| Formula | Space group | System | Functional | Remark | Result |
|---|---|---|---|---|---|
| Ta8Tc | #139 | - | r2SCAN+rVV10, for the best-conducting or the mean polarisation | above a zero of ε1 at 1.89 eV that is too damped to count | lowest plasmon energy (best-conducting or mean polarization) 22.38 eV |
| ordered Cd0.75Zn0.25S | #215 | at 1.5 GPa | WC | - | calculated lowest direct bandgap 1.165 eV |
| MnCd2 | #71 | double counting: fixed, bands: r2scan, kelvin: 600 | r2SCAN+DMFT at 600 K with a fixed double counting | - | resistivity change with the assumed scattering rate scaled by 0.1 12 %; paramagnetic PF (DMFT, 600 K) 5.6 μW/(cm K²); paramagnetic DMFT electronic thermal conductivity at 600 K 14.2 W m⁻¹ K⁻¹ |
| Be2GeSiAs4 | #82 | electrons | HSE06 with spin–orbit coupling | - | largest ratio of power factor to scattering time at room temperature 6.8 ×10¹⁰ W/(m K² s); largest ratio of power factor to scattering time at 600 K 25 ×10¹⁰ W/(m K² s); largest ratio of power factor to scattering time at 900 K 54 ×10¹⁰ W/(m K² s) |
| monoclinic Ir4Si5(001)/stannite-type Cu2CdGeTe4(001) interface | - | - | r2SCAN+rVV10 with HSE06 band edges | this method failed a lab check: a barrier's change between two metals on one substrate | electron Schottky barrier 0.220 eV; hole Schottky barrier 0.305 eV |
| CaMg3P2N6 | #1 | - | DFT-r2SCAN | - | calculated E_gap 4.04 eV |
| Ni2PtSb | #123 | 121Sb Mössbauer spectrum | DFT-r2SCAN | - | isomer shift (IS) at the Sb site relative to InSb 2.35 mm/s; electric quadrupole interaction parameter eQV_zz for antimony 1.11 mm/s; Sb-site V_zz -2.52 ×10²¹ V/m²; (V_xx − V_yy)/V_zz at the Sb site 0.20 |
| Ca2MnIr2 | #15 | - | DFT-r2SCAN | - | heat of formation -0.44 eV/atom |
| ScMgIr2 | #123 | - | DFT-r2SCAN | - | imaginary part of the interband dielectric function at 3 eV 9.8; imaginary part of the interband dielectric function at 5 eV 12 |
| LaBiCu2O2Te2 | P4mm | - | DFT-PBEsol | without LO-TO splitting | ω_max(Γ) 398 cm-1 |
| Cd2Sn2AsP3 | #5 | 119Sn Mössbauer spectrum | r2SCAN+rVV10 | - | isomeric shift of Sn referred to CaSnO3 or SnO2 1.66 mm/s; nuclear quadrupole splitting of Sn -0.05 mm/s; Sn-site V_zz 0.57 ×10²¹ V/m²; (V_xx − V_yy)/V_zz at the Sn site 0.38 |
| RbAgSiF6 | P312 | - | rMS-RPBEl | - | average electron effective mass 0.78 m_0 |